DFT results

CoNi15 (P4/mmm) by r²SCAN => local magnetic moment on Co 1.98 Bohr magnetons
ungemachite (K₃Na₈Fe(NO₃)₂(SO₄)₆·6H₂O) by r2SCAN+U+rVV10 => ratio of bulk to shear moduli (K/G) 2.10, longitudinal wave velocity 4.89 km/s, transverse wave speed c_T 2.64 km/s, mean sound speed 2.95 km/s, T_Debye 382 K, amorphous limit of the lattice thermal conductivity 1.1 W/m-K
MgPt₆Zn₅ (Immm, orthorhombic) by r²SCAN => stiffness coefficient c44 86.0 GPa, stiffness coefficient c55 109 GPa, stiffness coefficient c66 86.5 GPa
Ba₄Y₂Cu₆O₁₃ (Pmmm, orthorhombic), temperature: 300 K by r²SCAN (remark: metallic, and in good metals electrons carry most of the heat; the lattice part leaves out scattering by electrons, so may be too high) => lattice thermal conductivity along the a axis 3.7 W/m-K, lattice thermal conductivity along [010] 3.0 W/m-K, lattice thermal conductivity κ_l in the c direction 1.2 W/m-K
Sc₂S₃ (C2/m, monoclinic) by r²SCAN => atomic volume 21.6 Å3/atom
CdZn₄Se₄S (Imm2, orthorhombic), v_S defect by HSE06 (remark: further charges may be stable) => trap level E_t − E_v (0/2+) 1.01 eV, trap depth E_c − E_t (0/2+) 1.29 eV
W₆Cu₇ (R3̄m, rhombohedral) by PBEsol => DOS within ~0.4 eV of E_F 0.721 states/eV per atom
Hf4ZrN4 (I4/m) by r²SCAN => L* 83, a* (CIELAB colour) -3, CIELAB b* 6, metric chroma C*_ab 7
ScGaO₃ (C2/m, monoclinic), temperature: 300, mass of: Sc, mass: 69.7 by Boltzmann equation in the hybrid HSE06, with Sc's mass set to 69.7 => coherence fraction κ_C/κ_L at 300 K (HSE06 phonon BTE, one element's mass changed) 1.22 %, 4ph share of the total scattering rate of heat-carrying phonons at 300 K (HSE06 phonon BTE, mass substitution on one element) 3.7 %, κ_L-weighted median phonon MFP at 300 K (HSE06 BTE, one element's atomic mass modified) 80.0 nm, HSE06 phonon BTE thermal conductivity in the a direction at 300 K with a modified mass for one atomic species 15.19 W/m-K, BTE-calculated LTC along the b axis at 300 K using the HSE06 hybrid functional with one element assigned a different mass 31.75 W/m-K, κ_ph parallel to c at 300 K from the Peierls–Boltzmann equation at the HSE06 level, with one element assigned a different mass 18.10 W/m-K
BaMgSbF (P4/nmm, tetragonal) by r2SCAN+rVV10 => bulk elastic modulus 44 GPa
Pa₂AgAl₃ (P6₃/mmc, hexagonal) by r²SCAN => electronic density of states N(E_F) with SO coupling 0.92 per eV per atom
ErNiGa (Pnma) by r²SCAN => number of 4p electrons per gallium atom in filled states 2.5, occupied Ga 4p band center relative to the Fermi level -2.52 eV
Rb3Pm2SmO6 (C2/m) by r²SCAN (remark: 4f levels left out) => distance to the convex hull 0.0 meV atom⁻¹, density ρ 5.96 g/cm^3
1L-SnS on a VS₂ electrode by r2SCAN+rVV10 => work of separation without relaxation 0.386 J/m², out-of-plane spacing between the 2D layer and the electrode 3.06 Å, work function Φ of the contact 5.68 eV, vacuum level (VL) shift due to the added sheet -0.830 eV
AsP₃ (Pm, monoclinic) by r2SCAN+rVV10 => stiffness coefficient c44 102 GPa, stiffness coefficient c55 22.0 GPa, stiffness coefficient c66 28.5 GPa, stiffness coefficient c15 28.7 GPa, stiffness coefficient c25 16.3 GPa, stiffness coefficient c35 12.6 GPa
Sr₂SbAs₂ (P4/mbm, tetragonal) by r2SCAN+rVV10 => ρλ along the worst axis 31.3 ×10⁻¹⁶ Ω m²